Simulation summary

- monoclinic CsMoBr6 (C2/c, No. 15): r2SCAN+U+rVV10 energy above hull (E_hull) 88 meV/atom, ρ_calc 4.65 g/cc
- CaMn3Cl8 (R-3m): r2SCAN+U+rVV10 energy above hull (E_hull) 20 meV/atom, ρ_calc 2.82 g/cc
- orthorhombic chromium vanadate (Cmcm, No. 63): r2SCAN+U energy above hull (E_hull) 0.0 meV/atom, ρ_calc 4.01 g/cc
- triclinic C14H20N2O3S (P-1, No. 2): r2SCAN+rVV10 energy above hull (E_hull) 197 meV/atom, E_coh 4.59 eV/atom, ρ_calc 1.38 g/cc
- monoclinic Tl3Sc2PuS6 (C2/m, No. 12): DFT-r2SCAN energy above hull (E_hull) 11 meV/atom, E_coh 4.51 eV/atom, ρ_calc 6.39 g/cc, formation energy per atom including spin-orbit coupling -1.524 eV/atom
- orthorhombic Rb3TeBr (Pnma, No. 62): r2SCAN+rVV10 energy above hull (E_hull) 27 meV/atom, E_coh 2.78 eV/atom, ρ_calc 3.73 g/cc, formation energy per atom including spin-orbit coupling -1.482 eV/atom
- orthorhombic Rb3SbSe4 (Pnma, No. 62): r2SCAN+rVV10 energy above hull (E_hull) 0.0 meV/atom, E_coh 3.04 eV/atom, ρ_calc 4.04 g/cc, formation energy per atom including spin-orbit coupling -1.031 eV/atom
- tetragonal RbLaTiO4 (P4/nmm, No. 129): DFT-r2SCAN energy above hull (E_hull) 0.0 meV/atom, E_coh 6.19 eV/atom, ρ_calc 5.38 g/cc
- trigonal CaBi2O6 (P-31m, No. 162): DFT-r2SCAN energy above hull (E_hull) 28 meV/atom, E_coh 4.11 eV/atom, ρ_calc 6.94 g/cc, formation energy per atom including spin-orbit coupling -1.375 eV/atom
- monoclinic K2Pd(CO3)2 (C2/m, No. 12): DFT-r2SCAN energy above hull (E_hull) 3 meV/atom, E_coh 5.01 eV/atom, ρ_calc 3.26 g/cc
- monoclinic Eu4B4O11F2 (C2/c, No. 15): DFT-r2SCAN energy above hull (E_hull) 22 meV/atom, E_coh 6.26 eV/atom, ρ_calc 6.52 g/cc
- orthorhombic Li2CdP4O12 (Pnma, No. 62): DFT-r2SCAN energy above hull (E_hull) 4 meV/atom, E_coh 5.05 eV/atom, ρ_calc 3.23 g/cc